Simulation summary

formula	symmetry	case	functional	result
MoZrGe₂Si₂	C2/m, monoclinic	-	PET-OMAD-S (machine-learned potential)	lowest optical phonon at the zone centre (negative if imaginary) 149.8 cm⁻¹
Cs₅H₄F	C2/m, monoclinic	-	r2SCAN	lowest optical phonon at the zone centre (negative if imaginary) 33.64 cm⁻¹
intermetallic CuIr₃	Cmmm, orthorhombic	-	PBEsol	lowest optical phonon at the zone centre (negative if imaginary) 59.24 cm⁻¹; electron-phonon coupling constant λ 0.794; electrons' mean free path at 300 K 2.923 nm
NbP₂ (niobium diphosphide)	C2/m, monoclinic	under biaxial strain of +0.5% in the (001) plane	r2SCAN	lowest optical phonon at the zone centre (negative if imaginary) 171.8 cm⁻¹